At the r2SCAN+rVV10 level, Cs₃Pb₄Cl₁₂ (space group Im3̄) shows a Pb–Cl nearest-neighbor distance of 2.79 Å and a Cs–Cl nearest-neighbor distance of 3.64 Å.